First-principles data

BaSrZn (P4/mmm) by DFT (r2SCAN) => net magnetic moment 0.00 μB/atom
Pd2AuCu3 (P4/mmm) by optPBE-vdW => lowest optical phonon at the zone centre (negative if imaginary) 81.06 cm⁻¹
RuAuZn (P4/nmm) by DFT (r2SCAN) => reflectance (450 nm) 66 %, reflectance (550 nm) 62 %, reflectance (633 nm) 67 %, reflectance (650 nm) 68 %
SrPdTe (I41md) by MS2 => volume 26.7 Å³/atom
RbBaVSe4 (P21/m) by r2SCAN+rVV10 => formation energy -1.47 eV/atom
Ca6Mg5Al (Immm) by DFT (r2SCAN) => plasma frequency 4.39 eV, rms Fermi velocity 5.77 ×10⁵ m/s, resistivity times mean free path 15.7 ×10⁻¹⁶ Ω m², lowest plasma frequency 4.15 eV, highest plasma frequency 4.51 eV, resistivity times mean free path along best axis 15.3 ×10⁻¹⁶ Ω m²
ordered HgTe0.25S0.75 (Pmn21) by HSE06+D3 => formation energy -0.21 eV/atom
Ca4Au3Ge (Pmm2) by DFT (r2SCAN) => permittivity at 633 nm (ε1) -3.2, permittivity at 633 nm (ε2) 11
Mg6Tl2N (Fm-3m) by r2SCAN+D3(BJ) => formation energy -0.31 eV/atom
polar orthorhombic hafnium oxide (Pca21), complex formed by hafnium-site titanium and an interstitial hydrogen atom (Ti_Hf–H_i) by DFT (r2SCAN) (remark: some electrons of Ti_Hf–H_i(-6) may be the host's own; Ti_Hf–H_i(-6) may not be converged) => metastable transition level above valence band (-5/-6) 4.92 eV
vanadium pentoxide (Pnma) by r2SCAN+rVV10 => highest phonon frequency 1111 cm-1, highest longitudinal phonon frequency at gamma 1111 cm-1, mean phonon frequency 427 cm-1, Debye temperature of the mean phonon frequency 820 K, widest phonon gap 159 cm-1, zero point energy 79.5 meV/atom
LaMoN3 (R3c), temperature: 300 by DFT (r2SCAN) => lattice thermal conductivity in its best direction at 300 K by the Boltzmann equation in r2SCAN 5.49 W/(m K), mean lattice thermal conductivity with one isotope of each element at 300 K by the Boltzmann equation in r2SCAN 5.29 W/(m K), share of the heat-carrying phonons' scattering that is by four-phonon collisions at 300 K by the Boltzmann equation in r2SCAN 4.5 %, free path beyond which half of the heat is carried at 300 K by the Boltzmann equation in r2SCAN 19.2 nm, lattice thermal conductivity along a at 300 K by the Boltzmann equation in r2SCAN 5.49 W/(m K), lattice thermal conductivity along b at 300 K by the Boltzmann equation in r2SCAN 5.49 W/(m K)
CeSbTe (Pnma) by r2SCAN+rVV10 => energy above hull 0.0 meV/atom, cohesive energy 4.61 eV/atom, density 7.19 g/cm³, formation energy with spin-orbit coupling -1.387 eV/atom
Rh2ZnIn (Fm-3m) by DFT (r2SCAN) => computed band gap 0.00 eV
CuAlSnS4 (Imma) by r2SCAN with the gap of HSE06, with independent particles => highest principal refractive index at 1550 nm 2.83
Fm-3m KCl(100) on P42/m PdS(001) by r2SCAN+rVV10 with HSE06 band edges => valence offset (film less substrate) -2.37 eV, conduction offset (film less substrate) 3.35 eV
PtAuIn (Pmc21) by DFT (r2SCAN) => permittivity at 633 nm (ε1) -1.4, permittivity at 633 nm (ε2) 11
amorphous Ta65Hf35 oxide by r2SCAN+rVV10 (remark: a learned potential made the glass) => harmonic heat capacity (500 K) 0.336 J/(g K), harmonic heat capacity (600 K) 0.349 J/(g K)
non-crystalline SiLaON (39.6 at.% Si, 3 at.% La, 4.6 at.% O and 52.8 at.% N) by DFT (r2SCAN) (remark: a learned potential made the glass) => static dielectric constant 9.62
non-crystalline SiMgYAlON (26.4 at.% Si, 7.2 at.% Mg, 4.7 at.% Y, 4.3 at.% Al, 25.3 at.% O and 32.1 at.% N) by r2SCAN+rVV10 (remark: a learned potential made the glass) => mean Born charge (Al) 2.76 e, mean Born charge (Mg) 2.11 e, mean Born charge (N) -2.34 e, mean Born charge (O) -2.03 e, mean Born charge (Si) 3.11 e, mean Born charge (Y) 3.65 e
ZnCrRhO4 (Imma) by r2SCAN+U => rms displacement at 298 K (Rh, a) 0.054 Å, rms displacement at 298 K (Rh, b) 0.051 Å, rms displacement at 298 K (Rh, c) 0.052 Å, rms displacement at 298 K (O, a) 0.067 Å, rms displacement at 298 K (O, b) 0.067 Å, rms displacement at 298 K (O, c) 0.067 Å
Ba2Ti4O9F2 (C2/m), oxygen-site nitrogen (N_O), site 4i at 0.35 0 0.44 by r2SCAN with HSE06 band edges => transition level above valence band (+1/0) 0.71 eV, transition level below conduction band (+1/0) 3.40 eV, transition level above valence band (0/-1) 1.96 eV, transition level below conduction band (0/-1) 2.16 eV
ordered In0.4Al0.6P0.8Sb0.2 (R3m) by DD-r2SCANH+SOC => computed band gap 1.26 eV
WSbBi (I4/mmm), +1.6% uniaxial strain along [001] by rev-vdW-DF2 => volume 25.9 Å³/atom